DFT results

mercury(II) orthoborate (#167) was studied in DFT (r2SCAN), where its volume of the unit cell (hexagonal axes) equals 922.0 Å³ and its number of atoms in the cell equals 66.
Ga2IrPtSr (#129) was studied in DFT (r2SCAN), where its conventional cell volume equals 193.2 Å³, its number of formula units Z equals 2 and its volume per atom equals 19.32 Å³.
CaTe (P63/mmc) was studied in DFT (PBE), where its cell volume equals 132.5 Å³ and its number of atoms in the cell equals 4.
ferrous thiocyanate (#12) was studied in r2SCAN+rVV10, where its unit cell volume equals 229.7 Å³ and its number of formula units Z equals 2.
Within DFT (r2SCAN), Y2Sc6Sb3As5 (Imm2) is found to have a cell volume V of 754.7 Å³ and a number of formula units Z of 2.
Sn3S2Se4 (C2/m) was studied in PET-OMat-S+D3(BJ) (machine-learned potential), where its volume of the unit cell (Z = 2) equals 446.5 Å³ and its volume per atom equals 24.80 Å³.
Hf3Ni2Si3 (Cmcm) was studied in DFT (r2SCAN), where its unit cell volume (Z = 4) equals 481.9 Å³ and its volume per atom equals 15.06 Å³.
InKO2 (#194) was studied in WC, where its unit cell volume equals 114.8 Å³, its number of formula units Z equals 2 and its volume per atom equals 14.35 Å³.
Sr2WTeO8 (I-4) was studied in LAK, where its conventional cell volume equals 361.2 Å³ and its number of atoms in the cell equals 24.
Ag3Y7 (#186) was studied in DFT (r2SCAN), where its unit cell volume equals 576.4 Å³ and its number of formula units Z equals 2.
Within DFT (PBEsol), AsBaFe2P (#107) is found to have a volume of the conventional unit cell (10 atoms) of 180.1 Å³.
Within DFT (r2SCAN), O7SrW2 (#2) is found to have a unit cell volume of 1158 Å³ and a number of formula units Z of 8.
Within PBEsol+U, BCuSeTe (#9) is found to have a cell volume V of 303.9 Å³ and a number of atoms in the cell of 16.
PdSeSi (#29) was studied in DFT (r2SCAN), where its unit-cell volume equals 214.4 Å³ and its number of formula units Z equals 4.
Within PET-OMat-S (machine-learned potential), AsBrFe2 (#166) is found to have a volume of the unit cell (hexagonal axes, 12 atoms) of 217.2 Å³.
AgGaTe2 (I-42d) was studied in DFT (PBEsol), where its unit-cell volume equals 477.2 Å³ and its number of atoms in the cell equals 16.
Within DFT (PBEsol), NbCr5RuPd (Pmm2) is found to have a unit cell volume (8 atoms) of 103.2 Å³.
Within DFT (r2SCAN), F7TcTm (#4) is found to have a cell volume of 252.7 Å³, a number of formula units Z of 2 and a volume per atom of 14.04 Å³.
Li3TlTeSe2 (P4/mmm) was studied in DFT (PBE), where its cell volume (Z = 1) equals 189.3 Å³.
AsZr2 (#139) was studied in SOGGA11, where its unit-cell volume equals 240.3 Å³ and its number of atoms in the cell equals 12.
Within DFT (r2SCAN), OTeZn2 (#122) is found to have a unit-cell volume (16 atoms) of 295.7 Å³.
Au2BiCu2In (#107) was studied in DFT (PBE), where its volume of the unit cell equals 237.3 Å³ and its number of formula units Z equals 2.
Within DFT (r2SCAN), AgO12Pd7 (#10) is found to have a volume of the conventional unit cell of 231.4 Å³ and a number of atoms in the cell of 20.
Within DFT (PBE), InLaO4Pd (#107) is found to have a unit-cell volume of 193.6 Å³, a number of formula units Z of 2 and a volume per atom of 13.83 Å³.
Within DFT (r2SCAN), Cs2NbHO3 (Cm) is found to have a volume of the conventional unit cell of 263.2 Å³, a number of atoms in the cell of 14 and a volume per atom of 18.80 Å³.
Within hybrid DFT (HSE06), NiAgBi2 (P-3m1) is found to have a unit cell volume (4 atoms) of 90.10 Å³.
Bi4GeHg2Si (#82) was studied in DFT (PBEsol), where its unit cell volume equals 542.2 Å³ and its number of formula units Z equals 2.
HoS4TbTl2 (#10) was studied in r2SCAN+rVV10, where its unit cell volume equals 205.1 Å³, its number of formula units Z equals 1 and its volume per atom equals 25.64 Å³.
Ti3PbB (Pm-3m) was studied in r2SCAN+rVV10, where its cell volume equals 80.80 Å³ and its number of formula units Z equals 1.
orthorhombic cesium lead tribromide (#62) was studied in DFT (r2SCAN), where its cell volume (20 atoms) equals 769.7 Å³.
Br3Rb2Tl (#71) was studied in PET-OMat-S (machine-learned potential), where its cell volume V (Z = 2) equals 499.8 Å³.
hexagonal cesium trichlorovanadate(II) (#194) was studied in DFT (PBE), where its cell volume V equals 287.3 Å³ and its number of formula units Z equals 2.